First-principles data

Crystal, Space group, Method, avg. Bader vol. (Hf) [Å³], avg. Bader vol. (Cr) [Å³], avg. Bader vol. (Al) [Å³]
Hf2CrAl3, "R-3m, rhombohedral", r²SCAN, 17.3, 17.9, 16.7